r2SCAN gives Na2Sc2Sb2O (I4/mmm) a closest Sc–O contact distance of 2.20 Å, a closest Na–O contact distance of 2.89 Å and a closest Sc–Sb contact distance of 3.00 Å.

r2SCAN predicts that cadmium zinc sulfide (CdZnS₂) (P4̄m2, #115) has a modulus of rigidity of 24.2 GPa, a tensile modulus of 65.0 GPa, a transverse contraction ratio of 0.34, a mass per unit volume of 4.50 g/cm3, a bulk modulus under hydrostatic loading of 68.6 GPa and a Ranganathan–Ostoja-Starzewski anisotropy index of 0.97.